First-principles data

| formula | method | remark | S_vib(300 K) [k_B per atom] | zero-point energy [meV/atom] |
|---|---|---|---|---|
| non-crystalline Si₀.₉₂Zr₀.₀₈O₀.₂₂₅N₁.₁₈₃ | r2SCAN+rVV10 | a learned potential made the glass | 1.31 | 108 |
| non-crystalline 91.9HfO₂·8.1La₂O₃ | r2SCAN+rVV10 | a learned potential made the glass | 2.55 | 65.0 |
| non-crystalline 56.9Al₂O₃·37.4HfO₂·5.7Nb₂O₅ | r2SCAN+rVV10 | a learned potential made the glass | 1.83 | 83.8 |
| non-crystalline 47.1La₂O₃·52.9SrO | r2SCAN+rVV10 | a learned potential made the glass | 3.37 | 45.0 |